Within DFT-r2SCAN, Ta4NiSi in P4/mcc is found to have a conventional cell volume of 189.1 Å³, a number of atoms in the cell of 12 and a volume per atom of 15.76 Å³.

Within DFT-PBE, WRbP2F in No. 123 is found to have a cell volume V (Z = 1) of 102.2 Å³.

Within DFT-r2SCAN, Nb2Hf3B6 in No. 65 is found to have a unit cell volume of 253.2 Å³ and a number of atoms in the cell of 22.

Within AM05, nickel carbodiimide in No. 187 is found to have a unit cell volume (Z = 2) of 72.24 Å³.

Within GFN1-xTB (tight binding), Al3PAs2 in No. 119 is found to have a cell volume (12 atoms) of 258.3 Å³.

Within DFT-PBEsol, Bi2MnCa in No. 129 is found to have a unit-cell volume of 208.3 Å³, a number of atoms in the cell of 8 and a volume per atom of 26.04 Å³.

wurtzite gallium arsenide was studied in DFT-PBE, where its unit cell volume (4 atoms) equals 95.03 Å³.

Bi2SeS2 in R-3m was studied in HSE06+D3, where its volume of the conventional unit cell (hexagonal axes, Z = 3) equals 386.8 Å³ and its volume per atom equals 25.79 Å³.

Within DFT-HSE06, Si40C39 in No. 82 is found to have a unit cell volume of 1640 Å³, a number of atoms in the cell of 158 and a volume per atom of 10.38 Å³.

IrFe3N in No. 221 was studied in PET-OMat-S (machine-learned potential), where its unit cell volume (Z = 1) equals 56.87 Å³.

SnAg2MgSe4 in No. 5 was studied in DFT-PBEsol, where its volume of the conventional unit cell (Z = 2) equals 427.4 Å³.

Within DFT-PBE, Fe4Cs7Te8 in No. 35 is found to have a volume of the unit cell (38 atoms) of 1640 Å³.

titanium dibromide in No. 164 was studied in SCAN, where its unit cell volume equals 82.20 Å³ and its number of formula units Z equals 1.

gadolinium tantalate in No. 13 was studied in PET-OMat-S (machine-learned potential), where its unit cell volume equals 155.7 Å³ and its number of formula units Z equals 2.

MoCa3O5 in No. 1 was studied in DFT-r2SCAN, where its cell volume V (63 atoms) equals 820.3 Å³.

Within r²SCAN+U, TaTi2Sr3O9 in No. 164 is found to have a volume of the conventional unit cell of 186.2 Å³ and a number of formula units Z of 1.